DFT results

Q: What does r²SCAN+rVV10 give for K2YbMgP2 in P-4m2?
A: The computed direct band gap with SOC is 0.19 eV.

Task: estimate the PBEsol result for RbBrI6 in R-3m.
Answer: harmonic mean of the directional hole effective masses 1.440 mₑ, Voigt–Reuss–Hill shear modulus 4.22 GPa, VRH Young's modulus 10.99 GPa, C11 12.35 GPa and C12 4.76 GPa

Task: estimate the r²SCAN result for Pd3Cu2Au7 in Fmmm.
Answer: ε″ (interband, 0.5 eV) 34, ε″ (interband, 0.75 eV) 10, ε″ (interband, 1 eV) 8.8, ε″ (interband, 1.25 eV) 14, ε″ (interband, 1.5 eV) 15 and ε″ (interband, 2 eV) 13

Task: estimate the r²SCAN result for Ti2Ni2Sn in P42/mnm.
Answer: mean Ti Bader volume 10.3 Å3, mean Ni Bader volume 15.6 Å3 and mean Sn Bader volume 21.5 Å3

Task: estimate the r²SCAN+rVV10 result for Cs2YInI6 in Fm-3m.
Answer: energy separation between the two highest valence bands 1.27 eV

Task: estimate the r²SCAN+rVV10 with HSE06 band edges result for interstitial O in O1-NiO2 in P-3m1 (in equilibrium with the phases into which the crystal would decompose) (remark: further charges may be stable).
Answer: ΔHf (EF = E_VBM + Eg/2) 1.63 eV

Task: estimate the r²SCAN+U result for ZnNiP4O12 in C2/c.
Answer: size of the Ni NMR quadrupolar coupling CQ 9.06 MHz and highest nuclear quadrupole resonance frequency of nickel 4.59 MHz

Task: estimate the r²SCAN result for Y2Ir3Ge in R-3m.
Answer: ε″ (interband, 3 eV) 13 and ε″ (interband, 5 eV) 8.7